Calculated properties

r2SCAN meta-GGA predicts that Si2(CN2)N2 (Aea2) (remark: signs depend on the cell's orientation) has a NLO coefficient d32 of 1.02 pm/V, a NLO coefficient d31 of 0.49 pm/V and a NLO coefficient d33 of -0.34 pm/V.
r2SCAN meta-GGA gives C6H4MoN6O8Zn2 (I-42m) (remark: signs depend on the cell's orientation) a NLO coefficient d14 of -0.28 pm/V.